Calculated properties

C$_9$H$_{15}$GdO$_{12}$ [Cc] by r2SCAN+rVV10 -> unit cell volume (148 atoms) 1217 Å³, volume per atom 8.220 Å³
GaAlBi2 [P3m1] by WC -> cell volume V (4 atoms) 129.9 Å³
MgAl2Se4 [P-42m] by DFT-PBEsol -> volume of the conventional unit cell 173.8 Å³, number of formula units Z 1
Pt2Sn [I4/mmm] by DFT-PBEsol -> volume of the unit cell 114.1 Å³, number of atoms in the cell 6
iron monoselenide [P6$_3$/mmc] by DFT-PBEsol (remark: not the ground state) -> conventional cell volume 59.05 Å³, number of formula units Z 2
bismuth monophosphide [R3m] by r2SCAN+rVV10 -> cell volume (hexagonal axes) 153.1 Å³, number of formula units Z 3
InN$_4$ScY$_2$ [P4/mmm] by DFT (r2SCAN) -> volume of the unit cell 107.9 Å³, number of formula units Z 1
Ce$_2$EuF$_4$S$_2$ [I4/mmm] by DFT (r2SCAN) -> conventional cell volume (Z = 2) 318.2 Å³
Ba$_5$Cr$_5$O$_{14}$ [C2/m] by PBE+U -> cell volume V 706.1 Å³, number of atoms in the cell 48
B$_2$Ga$_2$Nb$_3$Ta [Cm] by DFT-PBEsol -> volume of the unit cell (16 atoms) 236.8 Å³, volume per atom 14.80 Å³
rock-salt CsCl [Fm-3m] by DFT-PBE -> unit cell volume 354.4 Å³, number of formula units Z 4
Ag$_2$Ga$_2$STe$_3$ [P3m1] by r2SCAN+D3(BJ) -> volume of the unit cell 216.1 Å³, number of atoms in the cell 8